{"formula": "Re4Al11", "sg": "P-1", "xc": "DFT-r2SCAN", "mean Bader charge (Re) [e]": -4.88, "mean Bader charge (Al) [e]": 1.77}
{"formula": "Ca2CoPt3Ge4", "sg": "P-4m2", "xc": "DFT-r2SCAN", "mean Bader charge (Ca) [e]": 1.45, "mean Bader charge (Co) [e]": 0.00, "mean Bader charge (Pt) [e]": -1.25, "mean Bader charge (Ge) [e]": 0.21}
{"formula": "Pd6Au2Sb", "sg": "C2/m", "xc": "DFT-r2SCAN", "mean Bader charge (Pd) [e]": -0.05, "mean Bader charge (Au) [e]": -0.22, "mean Bader charge (Sb) [e]": 0.73}
{"formula": "ZnH2Se2O8", "sg": "P21/c", "xc": "DFT-r2SCAN", "mean Bader charge (Zn) [e]": 1.49, "mean Bader charge (H) [e]": 0.66, "mean Bader charge (Se) [e]": 2.99, "mean Bader charge (O) [e]": -1.10}
{"formula": "SrNiO3", "sg": "Pm-3m", "xc": "r2SCAN+U", "mean Bader charge (Sr) [e]": 1.63, "mean Bader charge (Ni) [e]": 1.51, "mean Bader charge (O) [e]": -1.05}
{"formula": "MnPd4Au", "sg": "C2/m", "xc": "DFT-r2SCAN", "mean Bader charge (Mn) [e]": 1.00, "mean Bader charge (Pd) [e]": -0.17, "mean Bader charge (Au) [e]": -0.30}
{"formula": "La3Ag2Zn2Si4", "sg": "Immm", "xc": "DFT-r2SCAN", "mean Bader charge (La) [e]": 1.49, "mean Bader charge (Ag) [e]": -0.36, "mean Bader charge (Zn) [e]": -0.42, "mean Bader charge (Si) [e]": -0.73}
{"formula": "Fe4Ni7Rh", "sg": "P-1", "xc": "DFT-r2SCAN", "mean Bader charge (Fe) [e]": 0.42, "mean Bader charge (Ni) [e]": -0.16, "mean Bader charge (Rh) [e]": -0.56}
{"formula": "Sr8RhAu2", "sg": "C2/m", "xc": "DFT-r2SCAN", "mean Bader charge (Sr) [e]": 0.98, "mean Bader charge (Rh) [e]": -2.98, "mean Bader charge (Au) [e]": -2.43}
{"formula": "PtSeS", "sg": "P21/m", "xc": "r2SCAN+rVV10", "mean Bader charge (Pt) [e]": 0.34, "mean Bader charge (Se) [e]": -0.05, "mean Bader charge (S) [e]": -0.29}
{"formula": "Nb5Ge3", "sg": "P63/mcm", "xc": "DFT-r2SCAN", "mean Bader charge (Nb) [e]": 0.78, "mean Bader charge (Ge) [e]": -1.30}
{"formula": "Pt3Bi2S2", "sg": "C2/m", "xc": "DFT-r2SCAN", "mean Bader charge (Pt) [e]": -0.26, "mean Bader charge (Bi) [e]": 0.82, "mean Bader charge (S) [e]": -0.43}
{"formula": "MnNiGa2", "sg": "P4/mmm", "xc": "DFT-r2SCAN", "mean Bader charge (Mn) [e]": 0.30, "mean Bader charge (Ni) [e]": -0.35, "mean Bader charge (Ga) [e]": 0.03}
{"formula": "BaLa2Ta2N6", "sg": "I4/mmm", "xc": "DFT-r2SCAN", "mean Bader charge (Ba) [e]": 1.44, "mean Bader charge (La) [e]": 1.91, "mean Bader charge (Ta) [e]": 2.41, "mean Bader charge (N) [e]": -1.68}
{"formula": "Ba2YZrO6", "sg": "Fm-3m", "xc": "DFT-r2SCAN", "mean Bader charge (Ba) [e]": 1.59, "mean Bader charge (Y) [e]": 2.20, "mean Bader charge (Zr) [e]": 2.64, "mean Bader charge (O) [e]": -1.34}
{"formula": "LiSc2TaO6", "sg": "R3", "xc": "DFT-r2SCAN", "mean Bader charge (Li) [e]": 0.91, "mean Bader charge (Sc) [e]": 2.12, "mean Bader charge (Ta) [e]": 2.96, "mean Bader charge (O) [e]": -1.35}
{"formula": "Hg4CdSe5", "sg": "I-4m2", "xc": "r2SCAN+rVV10", "mean Bader charge (Hg) [e]": 0.43, "mean Bader charge (Cd) [e]": 0.80, "mean Bader charge (Se) [e]": -0.51}
{"formula": "AgGa5Te8", "sg": "P-42m", "xc": "r2SCAN+rVV10", "mean Bader charge (Ag) [e]": 0.09, "mean Bader charge (Ga) [e]": 0.68, "mean Bader charge (Te) [e]": -0.44}
{"formula": "NaAg5F8", "sg": "C2", "xc": "DFT-r2SCAN", "mean Bader charge (Na) [e]": 0.91, "mean Bader charge (Ag) [e]": 0.97, "mean Bader charge (F) [e]": -0.72}
{"formula": "Hf5Zr2N2", "sg": "C2/m", "xc": "DFT-r2SCAN", "mean Bader charge (Hf) [e]": 0.63, "mean Bader charge (Zr) [e]": 0.56, "mean Bader charge (N) [e]": -2.08}
{"formula": "C8H7ClN2", "sg": "C2/c", "xc": "r2SCAN+rVV10", "mean Bader charge (C) [e]": 0.30, "mean Bader charge (H) [e]": 0.08, "mean Bader charge (N) [e]": -1.35, "mean Bader charge (Cl) [e]": -0.27}
{"formula": "BaMnGa2Ge", "sg": "P4/mmm", "xc": "DFT-r2SCAN", "mean Bader charge (Ba) [e]": 1.13, "mean Bader charge (Mn) [e]": 0.12, "mean Bader charge (Ga) [e]": -0.28, "mean Bader charge (Ge) [e]": -0.70}
{"formula": "BaCuP2O7", "sg": "P-1", "xc": "DFT-r2SCAN", "mean Bader charge (Ba) [e]": 1.71, "mean Bader charge (Cu) [e]": 1.30, "mean Bader charge (P) [e]": 3.86, "mean Bader charge (O) [e]": -1.53}
{"formula": "C17H16N4", "sg": "Pc", "xc": "r2SCAN+rVV10", "mean Bader charge (C) [e]": 0.25, "mean Bader charge (H) [e]": 0.05, "mean Bader charge (N) [e]": -1.26}
{"formula": "Ca2MgWO6", "sg": "C2/m", "xc": "DFT-r2SCAN", "mean Bader charge (Ca) [e]": 1.62, "mean Bader charge (Mg) [e]": 1.76, "mean Bader charge (W) [e]": 3.14, "mean Bader charge (O) [e]": -1.36}
{"formula": "Sc2ZrSb3", "sg": "I4/mmm", "xc": "r2SCAN+rVV10", "mean Bader charge (Sc) [e]": 1.56, "mean Bader charge (Zr) [e]": 1.55, "mean Bader charge (Sb) [e]": -1.56}
{"formula": "LaSeCl", "sg": "Pnma", "xc": "r2SCAN+rVV10", "mean Bader charge (La) [e]": 1.96, "mean Bader charge (Se) [e]": -1.20, "mean Bader charge (Cl) [e]": -0.76}
{"formula": "hexagonal Rb3Bi", "sg": "P63/mmc", "xc": "r2SCAN+rVV10", "mean Bader charge (Rb) [e]": 0.66, "mean Bader charge (Bi) [e]": -1.99}
{"formula": "Sr2AuGe2Si", "sg": "Fmmm", "xc": "DFT-r2SCAN", "mean Bader charge (Sr) [e]": 1.41, "mean Bader charge (Au) [e]": -1.16, "mean Bader charge (Ge) [e]": -0.69, "mean Bader charge (Si) [e]": -0.28}
{"formula": "SrAu3In6", "sg": "P21/m", "xc": "DFT-r2SCAN", "mean Bader charge (Sr) [e]": 1.37, "mean Bader charge (Au) [e]": -1.15, "mean Bader charge (In) [e]": 0.35}
{"formula": "CaPd2Al3", "sg": "Cmcm", "xc": "DFT-r2SCAN", "mean Bader charge (Ca) [e]": 1.38, "mean Bader charge (Pd) [e]": -2.35, "mean Bader charge (Al) [e]": 1.11}
{"formula": "BaMgPdAg", "sg": "R3m", "xc": "DFT-r2SCAN", "mean Bader charge (Ba) [e]": 1.22, "mean Bader charge (Mg) [e]": 1.39, "mean Bader charge (Pd) [e]": -1.56, "mean Bader charge (Ag) [e]": -1.05}